Simulation summary

crystal; space group; case; functional; remark; formation energy with Fermi level in mid gap [eV]
hexagonal BaTiO3; -; Ta substitutional on Ti, site 2a at 0 0 0, in the growth that favours it most; r2SCAN with HSE06 band edges; "further charges may be stable; The perfect crystal gains by a distortion that a defect or a carrier set off in another calculation, so it is probably unstable at 0 K, and these numbers are for the undistorted form"; -1.37
NaBr·2H2O; No. 14; Na interstitial, in the growth that favours it most; r2SCAN+rVV10 with HSE06 band edges; further charges may be stable; 0.74
Cu3Ga3Te4Se2; No. 5; Tm substitutional on Cu, site 4c at 0.04 0 0.29, in the growth that favours it most; r2SCAN+rVV10 with HSE06 band edges; further charges may be stable; 2.78
Ta2O3(TeO3)2; P21/c; F on O's site, site 4e at 0.28 0.07 0.91, in the growth that favours it most; r2SCAN with HSE06 band edges; further charges may be stable; 0.01
CaCuP; P63/mmc; interstitial Ca, in the growth that favours it most; r2SCAN with HSE06 band edges; further charges may be stable; 5.21
BiGa2S4; No. 126; Br substitutional on S, in the growth that favours it most; r2SCAN with HSE06 band edges; further charges may be stable; 0.60
HfSnS3; No. 62; vanadium substitutional on Hf, in the growth that favours it most; r2SCAN+rVV10 with HSE06 band edges; -; 0.47
NaZnPO4; No. 14; H at an interstitial site, in the growth that favours it most; r2SCAN with HSE06 band edges; -; 1.24
GaSe2; P1; Br on Se's site, site 1a at 0.5 0.89 0.24, in the growth that favours it most; r2SCAN+rVV10 with HSE06 band edges; -; 1.41
Ba2CaTeO6; No. 225; missing Ca atom, in the growth that favours it most; r2SCAN with HSE06 band edges; -; -0.39
SrBiO2Br; Cmcm; interstitial H, in the growth that favours it most; r2SCAN with HSE06 band edges; -; 1.17
MgGa2GeN4; No. 121; H at an interstitial site, in the growth that favours it most; r2SCAN with HSE06 band edges; -; 1.31
La2MgTiO6; P21/c; La on Mg's site, in the growth that favours it most; r2SCAN with HSE06 band edges; further charges may be stable; 1.02
CdAlSbS; No. 160; Pm substitutional on Cd, in the growth that favours it most; r2SCAN+rVV10 with HSE06 band edges; -; 1.32
triclinic CaSi2O5; -; Al substitutional on Si, site 1a at 0 0 0, in the growth that favours it most; r2SCAN with HSE06 band edges; further charges may be stable; -0.96
Mg2Te2O7; No. 8; Cl substitutional on O, site 4b at 0.39 0.19 0.68, in equilibrium with the phases into which the crystal would decompose; r2SCAN with HSE06 band edges; -; 2.14
PoO2; No. 225; H at an interstitial site, in the growth that favours it most; r2SCAN with HSE06 band edges; -; 0.26
GaAlO3; No. 155; Al-on-Ga antisite, in the growth that favours it most; r2SCAN with HSE06 band edges; Its formation energy is below zero at every Fermi level, so either the crystal takes up this defect in bulk, or a competing phase that would limit it isn't listed; -0.14
CdZn4Se5; R3m; Li on Zn's site, site 3a at 0 0 0.4, in the growth that favours it most; r2SCAN with HSE06 band edges; -; -0.12
wurtzite-stannite Ag2HgSnSe4; -; missing Se atom, site 2a at 0 0.35 0.85, in the growth that favours it most; r2SCAN+rVV10 with HSE06 band edges; further charges may be stable; 1.24
Zr3Sn2Se8; No. 12; Sn-on-Zr antisite, site 2a at 0 0 0, in the growth that favours it most; r2SCAN+rVV10 with HSE06 band edges; further charges may be stable; 0.30
CaMgGe2O6; No. 15; missing Mg atom, in the growth that favours it most; r2SCAN with HSE06 band edges; further charges may be stable; 3.49
SrMg2Bi2; P-3m1; C on Bi's site, in the growth that favours it most; r2SCAN+rVV10 with HSE06 band edges; -; 2.37
YSbSe3; No. 11; Te substitutional on Sb, in the growth that favours it most; r2SCAN+rVV10 with HSE06 band edges; -; 0.99